Computed values

Ag6 Ir1 Sc1 (space group No. 225) | r2SCAN+SOC | unit cell volume: 548.7 Å³ | number of formula units Z: 4
C4 Cr1 Nb1 W2 (space group No. 25) | WC | unit-cell volume (8 atoms): 81.17 Å³
Fe1 Mo1 O6 Sr2 (space group No. 123) | r2SCAN | cell volume: 123.3 Å³ | number of formula units Z: 1
Pb1 Pd2 Sc2 (space group No. 127) | PBEsol | unit cell volume (10 atoms): 190.4 Å³
Al1 La1 Pt2 (space group No. 166) | HSE06 | unit cell volume (hexagonal axes, 12 atoms): 250.0 Å³
La4Ga2O9 (space group P21/c) | HSE06 | cell volume: 976.8 Å³ | number of atoms in the cell: 60 | volume per atom: 16.28 Å³
Ni4 Si1 Y1 (space group No. 65) | r2SCAN | volume of the unit cell (12 atoms): 159.6 Å³
Au1 Ga3 Sc4 (space group No. 123) | PET-MAD-S 1.6 (machine-learned potential) | cell volume V (Z = 1): 152.0 Å³
Cd1 Pb2 Sb4 Zn1 (space group No. 82) | HISS | unit-cell volume: 544.6 Å³ | number of atoms in the cell: 16 | volume per atom: 34.04 Å³
C1 Ge1 Mn2 (space group No. 194) | PBEsol | unit cell volume (8 atoms): 85.44 Å³
Ag3 Al5 (space group No. 187) | PET-OMat-S (machine-learned potential) | cell volume V (Z = 1): 134.5 Å³
H3 Li1 Mn2 O6 (space group No. 8) | r2SCAN+rVV10 | unit cell volume: 194.9 Å³ | number of formula units Z: 2
As1 In4 P3 (space group No. 160) | r2SCAN | cell volume V (hexagonal axes): 634.1 Å³ | number of formula units Z: 3
O1 Se1 Zn2 (space group No. 122) | PET-OMat-S (machine-learned potential) | conventional cell volume (16 atoms): 274.2 Å³ | volume per atom: 17.14 Å³
Ni1 Ru1 (space group No. 166) | HISS | cell volume (hexagonal axes): 71.14 Å³ | number of atoms in the cell: 6 | volume per atom: 11.86 Å³
Ge1 Ni2 Si3 (space group No. 224) | MACE-MPA-0 (machine-learned potential) | unit cell volume: 169.4 Å³ | number of formula units Z: 2
CuS2 (space group Pnnm) | r2SCAN | cell volume (Z = 2): 98.22 Å³ | volume per atom: 16.37 Å³
SrCa3Y2O6 (space group Cm) | HSE06 | cell volume: 340.7 Å³ | number of formula units Z: 2
Al1 C1 Ni3 (space group No. 221) | PET-OMAD-S (machine-learned potential) | cell volume V: 51.83 Å³ | number of atoms in the cell: 5
As1 Ba1 Mo1 O6 (space group No. 149) | r2SCAN | conventional cell volume: 130.7 Å³ | number of formula units Z: 1
orthorhombic LaYO3 (space group Pnma) | HSE06 | cell volume V (Z = 4): 303.6 Å³
Gd2 In1 Ni2 (space group No. 127) | r2SCAN | volume of the unit cell (Z = 2): 202.0 Å³ | volume per atom: 20.20 Å³
NbTaSnSe6 (space group P3m1) | rVV10 | conventional cell volume: 218.0 Å³ | number of atoms in the cell: 9
Bi1 In2 Se1 (space group No. 166) | PET-OMat-S (machine-learned potential) | cell volume V (hexagonal axes, Z = 3): 345.4 Å³
Al3 Co3 Fe1 Ni1 (space group No. 166) | PBE | volume of the conventional unit cell (hexagonal axes): 281.0 Å³ | number of formula units Z: 3
AlB2-type HfB2 (space group No. 191) | PBEsol | unit cell volume: 29.19 Å³ | number of atoms in the cell: 3
Pu3Si2 (space group P4/mbm) | PET-OMat-S (machine-learned potential) | unit cell volume: 224.6 Å³ | number of atoms in the cell: 10 | volume per atom: 22.46 Å³
Ag1 Bi1 S1 (space group No. 1) | PET-OMat-S (machine-learned potential) | volume of the unit cell: 167.7 Å³ | number of atoms in the cell: 6
Hg5 Se4 Te1 (space group No. 119) | SevenNet-0 (machine-learned potential) | unit cell volume: 641.0 Å³ | number of formula units Z: 2 | volume per atom: 32.05 Å³
Br2 Hg3 Se2 (space group No. 12) | optB86b-vdW | volume of the conventional unit cell: 1635 Å³ | number of formula units Z: 8 | volume per atom: 29.19 Å³
In2AlGaSe6 (space group Cm) | PBE | unit cell volume (20 atoms): 507.6 Å³
B3 Cr5 (space group No. 140) | SCAN | volume of the unit cell (Z = 4): 287.0 Å³